First-principles data

With r2SCAN+rVV10, we obtain for a self-localized electron in trigonal HfMo2O8 [P-31c] an energy gain upon self-trapping of 0.38 eV, a trap level below the conduction band edge of 1.37 eV and a lattice distortion energy of 0.99 eV.

With r2SCAN, we obtain for a hole trapped by its own lattice distortion in MgTa2Ir3Sb3 [Cc] (remark: no self-trapped carrier was found) an energy gain upon self-trapping of 0.00 eV.

Calculations on a self-localized electron in K2SeBr6 [P4/mnc] with r2SCAN+rVV10 yield an energy gain upon self-trapping of 0.50 eV, a trap level below the conduction band edge of 1.49 eV and a lattice distortion energy of 0.99 eV.

Calculations on a self-localized electron in Ga4SbAs3 [P-43m] with r2SCAN+rVV10 (remark: no self-trapped carrier was found) yield an energy gain upon self-trapping of 0.00 eV.

With r2SCAN+rVV10, we obtain for a hole trapped by its own lattice distortion in BaCa5Te6 [C2/m] (remark: no self-trapped carrier was found) an energy gain upon self-trapping of 0.00 eV.

Calculations on a self-localized electron in Ruddlesden–Popper Ba3Sn2O7 with r2SCAN (remark: no self-trapped carrier was found) yield an energy gain upon self-trapping of 0.00 eV.

With r2SCAN, we obtain for a self-localized electron in Ga7AlO12 [P-1] (remark: no self-trapped carrier was found) an energy gain upon self-trapping of 0.00 eV.